DFT results

We ran r2SCAN meta-GGA on LiBe2GaO4 (I-42m) and found that its high-frequency relative permittivity is 3.14, its lowest optical phonon frequency at Γ is 296 cm^-1, its max. Gamma-point phonon frequency (incl. LO/TO splitting) is 959 cm^-1 and its average polar-mode frequency ⟨ω⟩ is 491 cm^-1. We ran r2SCAN and r2SCAN+rVV10 on CaInBr3 (Cmcm) and found that its high-frequency relative permittivity is 4.05, its ε_0 − ε_∞ is 14.0, its refractive index is 2.01, its birefringence Δn is 0.017, its below-gap reflectance is 0.113 and its electronic polarizability is 19.1 Å³ per formula unit.